DFT results

AuSn [P21/m], (001) surface, ending in Au over Sn by r2SCAN meta-GGA → E_vac − E_F 4.34 eV
SnBi₂SrO₆ [No. 146] by r2SCAN meta-GGA → position of the strongest Raman peak 73 cm-1, area fraction of the most intense Raman line in per cent 34, differential Raman cross section per unit volume of the strongest line 1200 ×10⁻⁹ per cm per sr, differential Raman cross section per unit volume summed over all lines 3500 ×10⁻⁹ per cm per sr, average electronic dielectric constant 5.08
ZnIn2SnO6 [R3] by r2SCAN meta-GGA → maximum longitudinal piezoelectric coefficient e_33* 1.24 C/m2, maximum longitudinal piezoelectric coefficient d_33* 5.1 pC/N, maximum piezoelectric strain constant in shear 6.7 pC/N, magnitude of the piezoelectric charge constant under hydrostatic pressure 6.1 pC/N, maximum longitudinal piezoelectric voltage coefficient g_33* 34.2 mV m/N, max. coupling kt² 4.4 %
Al₄PtRh₃ [No. 123] by HSE06 hybrid DFT → density of states within about 0.2 eV of the Fermi energy 0.263 states/eV per atom
kesterite-type ZnAg₂GeS₄ by HISS → computed minimum direct band gap 2.829 eV; vs measured: ZnAg2GeS4 (tetragonal, I-42m): band gap 2.5 eV
Pm6ZnSi2S14 [P3] by HSE06 hybrid DFT (remark: 4f levels left out) → computed energy gap 2.79 eV
CrTi₂N [No. 194] by AM05 → density of states within about 0.2 eV of the Fermi energy 0.828 states/eV per atom, spin polarization near the Fermi level 5.70 %, maximum site-projected spin moment 2.281 Bohr magnetons
SnZrSSe₃, free-standing 2D crystal, uniaxial strain ε_yy = -1%, y in-plane and ⊥ shortest lattice vector by DFT-LDA → energy difference ΔE with respect to the unstrained lattice 0.758 meV per atom, uniaxial stress (tension positive) -0.566 N/m
KYTeS [R3m] by r²SCAN+rVV10 → formation energy relative to the convex hull 39 meV per atom, E_coh per atom 4.61 eV atom⁻¹, crystal density 3.99 g cm⁻³, energy of formation including the spin-orbit interaction -1.893 eV atom⁻¹
C9H15NO7S [P1] by r²SCAN+rVV10 shifted to the HSE06 gap → zero-frequency electronic refractive index 1.59, electronic contribution to the dielectric constant 2.52, index of refraction at 589 nm 1.60, birefringence in the long-wavelength limit 0.041, refractive-index anisotropy at 589 nm 0.042, Abbe coefficient 79
Al₃W₂Ge [No. 1] by r2SCAN meta-GGA → first-neighbor distance r(Al–Al) 2.61 Å, nearest-neighbour bond length d(Al–Ge) 2.62 Å, nearest-neighbour bond length d(W–Ge) 2.62 Å, nearest-neighbour bond length d(W–Al) 2.63 Å
SrSi₇N₁₀ [No. 7], lithium on the strontium site by r²SCAN with HSE06 band edges (remark: further charges may be stable) → (0/-) acceptor level above the valence band 1.07 eV, (0/-) acceptor level below the conduction band 4.25 eV
InPdHf [No. 189] by r2SCAN meta-GGA → size of the In NMR quadrupolar coupling C_Q 111 MHz, In NQR frequency ν_NQR (highest line) 17.8 MHz
FeOCl [No. 59] by r²SCAN+D3 (remark: in its own antiferromagnetic order) → net magnetic moment μ 0.00 μ_B/atom
Tl2NiPt3Se6 [P-3m1] by HSE06 hybrid DFT → computed energy gap 0.26 eV
alpha-quartz GeO2 [P3121], N on O's site next to Y on Ge's site by PBE0 (remark: N_O–Y_Ge(+3) can rearrange into a lower defect; N_O–Y_Ge(+3) may not be converged; N_O–Y_Ge can rearrange into a lower defect; the host may rearrange around N_O–Y_Ge(+2); a lower state of N_O–Y_Ge(+3) may be missing) → (3+/2+) triple donor level above the valence band 0.53 eV
Fe₃CrHf₂ [No. 166] by r2SCAN meta-GGA → electronic density of states N(E_F) with SO coupling 0.79 per eV per atom, cohesive energy E_c including the spin-orbit interaction 4.99 eV atom⁻¹
barite-type BaSeO₄, free holes by r²SCAN with spin–orbit coupling (remark: The holes are so heavy that they may hop rather than move in bands, which the calculation assumes) → S at carrier concentration 1e+18 cm⁻³ and T = 900 K 871 uV/K, S at carrier concentration 1e+19 cm⁻³ and T = 900 K 672 uV/K, S at carrier concentration 1e+20 cm⁻³ and T = 900 K 474 uV/K, S at carrier concentration 1e+21 cm⁻³ and T = 900 K 277 uV/K
HgCu₂GeTe₂Se₂ [No. 5] by r²SCAN+rVV10 → EFG tensor eigenvalue V_zz for Cu -1.40 ×10²¹ V/m², asymmetry parameter of the electric field gradient at Cu 0.37, size of the Cu NMR quadrupolar coupling C_Q 7.44 MHz, Cu NQR frequency ν_NQR (highest line) 3.80 MHz, EFG tensor eigenvalue V_zz for Ge -1.33 ×10²¹ V/m²
HgCa₂Br₆ [No. 12], neutral vacancy on the bromine sublattice (next to 1 Ca and 2 Hg), 27-atom supercell, referenced to the pure elements by rVV10 → E_form 2.43 eV
Al₈NiCoRh₆ [No. 139] by SCAN (remark: doubtful: it includes the strain energy of another functional's geometry) → enthalpy of mixing ΔH_mix from the P4/mmm end members Rh₃CoAl₄ and Rh₃NiAl₄ 7.832 meV per atom
Mo3Mn3B4 [Amm2] by r2SCAN meta-GGA → number of 4d electrons per molybdenum atom in filled states 5.2, Mo 4d-band center vs. E_F (occupied states) -3.49 eV, number of 3d electrons per manganese atom in filled states 5.7, Mn 3d-band center vs. E_F (occupied states) -2.51 eV, number of 2p electrons per boron atom in filled states 2.6, B 2p-band center vs. E_F (occupied states) -4.54 eV
Hf₂O [No. 58] by r2SCAN meta-GGA → volume-normalized absorption cross section of a small nanosphere in water (400–700 nm) 15 μm²/μm³, volume-normalized absorption cross section of a small nanosphere in water (700–1350 nm) 5.9 μm²/μm³
KAuI2Br [I4/mmm] by r²SCAN+rVV10 → formation energy per atom -0.76 eV atom⁻¹